DFT results

1. hexagonal Ti₄AuZnN₂ [P6̄m2, No. 187]: r²SCAN energy width ΔE of the hyperbolic window 0.00 eV, average interband contribution to Im(ε) in the 800–2500 nm range 44
2. tetragonal TaNbRu [I4mm, No. 107]: PBEsol+DMFT largest long-lived d-shell local moment in the paramagnetic state 0.142 μ_B, maximum equal-time d-shell moment 1.724 μ_B, effective mass enhancement 1.137
3. orthorhombic CaPd₂As [Pnma, No. 62]: G0W0@r2SCAN G0W0 electron lifetime at 2 eV 7.3 fs, G0W0 electron inelastic scattering length at 2 eV 2.01 nm, G0W0 electron inelastic scattering length at 5 eV 0.6 nm, G0W0 hole lifetime at 2 eV 6.7 fs, G0W0 hole inelastic mean free path at 2 eV 0.7 nm
4. PtAgZn6 [P-6m2]: r²SCAN ε′(633 nm) -11, imaginary part of the dielectric constant at a wavelength of 633 nm 5.9
5. rhombohedral FeSc₇Cl₁₂ [R3̄, No. 148]: r²SCAN first-neighbor distance r(Fe–Sc) 2.38 angstrom, first-neighbor distance r(Sc–Cl) 2.51 angstrom
6. tetragonal V₄Al₃ [I4/mmm, No. 139]: HSE12s calculated band gap 0.00 eV
7. orthorhombic EuCu₄Ga [Cmmm, No. 65]: r²SCAN orbital-resolved DOS at EF for Eu 5d (eV⁻¹ per Eu atom) 0.70, orbital-resolved DOS at EF for Eu 4f (eV⁻¹ per Eu atom) 1.05, orbital-resolved DOS at EF for Cu 3d (eV⁻¹ per Cu atom) 0.12, orbital-resolved DOS at EF for Ga 4s (eV⁻¹ per Ga atom) 0.061, orbital-resolved DOS at EF for Ga 4p (eV⁻¹ per Ga atom) 0.65
8. tetragonal BaMgPt₂Sn [I4̄m2, No. 119]: r²SCAN density of states at the Fermi energy 0.50 per eV per atom